{"formula": "CaAlLaAg", "sg": "P4mm", "case": "on the lattice of CaMgLaAg", "xc": "PBEsol", "direction-averaged Drude plasma frequency [eV]": 2.590, "unscreened plasma energy in the basal plane [eV]": 2.944, "Drude plasma frequency for light polarized along c [eV]": 1.671, "direction-averaged ρλ [10⁻¹⁶ Ω m²]": 25.78, "ab-plane ρ × λ [10⁻¹⁶ Ω m²]": 19.95, "ρ0 × λ (∥ c) [10⁻¹⁶ Ω m²]": 62.10}
{"formula": "Pt3ZnGa2", "sg": "P4/mmm", "xc": "PBEsol", "direction-averaged Drude plasma frequency [eV]": 7.399, "unscreened plasma energy in the basal plane [eV]": 8.366, "Drude plasma frequency for light polarized along c [eV]": 4.925, "direction-averaged ρλ [10⁻¹⁶ Ω m²]": 9.148, "ab-plane ρ × λ [10⁻¹⁶ Ω m²]": 7.186, "ρ0 × λ (∥ c) [10⁻¹⁶ Ω m²]": 20.15}